compound  space group  system  method  remark  result
gamma-CuBr  F-43m  (100) surface  r2SCAN+rVV10  -  surface energy 0.2 J/m2
B19 WIr  Pmma  +0.8% biaxial strain in the (001) plane  r2SCAN  -  lowest optical phonon at the zone centre (negative if imaginary) 82.14 cm⁻¹
Pb(111) on TaN(10−11) (ε-TaN structure)  -  -  r2SCAN+rVV10  -  work of separation 1.45 J/m²; work of adhesion (at most twice the metal's surface energy) 0.931 J/m²; contact angle 0 degrees; spacing 2.09 Å
Cu₃OPSe₃  Cm, #8  vacancy on the O sublattice, in the growth that favours it most  r2SCAN with HSE06 band edges  further charges may be stable  formation energy with Fermi level at valence band top (charge 0) 0.31 eV